First-principles data

* Cs2PbCdBr5Cl (Pmmm): SevenNet-0 (machine-learned potential) cell volume V (10 atoms) 387.7 Å³
* PaS2Br (Cmcm): r²SCAN+rVV10 cell volume V (16 atoms) 386.2 Å³
* HfZrRe4 (F-43m, No. 216): AM05 cell volume V 405.7 Å³, number of formula units Z 4, volume per atom 16.91 Å³
* La2ScTiO6 (Fm-3m): MACE-MPA-0 (machine-learned potential) cell volume V (Z = 4) 512.2 Å³
* Y6AlGaN2 (Fm-3m): DFT-HSE06 cell volume V (40 atoms) 855.2 Å³
* PdCuZn2 (P4/mmm, No. 123): DFT-HSE06 cell volume V 54.79 Å³, number of atoms in the cell 4
* alpha-cristobalite GaPO4: DFT-PBEsol cell volume V 342.4 Å³, number of atoms in the cell 24
* Ni2CuPb (Pmmn, No. 59): PET-OMat-S (machine-learned potential) cell volume V 114.6 Å³, number of atoms in the cell 8
* Ga3PAs2 (Cc): GFN1-xTB (tight binding) cell volume V (Z = 4) 563.3 Å³
* MgZrRhAl (F-43m, No. 216): vdW-DF-cx cell volume V 263.7 Å³, number of formula units Z 4
* Ge2Bi2Te5 (Cm, No. 8): DFT-PBEsol cell volume V 563.7 Å³, number of atoms in the cell 18, volume per atom 31.32 Å³
* Sr26SiO27 (R3m, No. 160): DFT-r2SCAN cell volume V (hexagonal axes) 2783 Å³, number of formula units Z 3